Q: What does HSE06 give for RbTe2O4Cl (P4/mmm)?
A: The calculated least direct gap is 2.51 eV.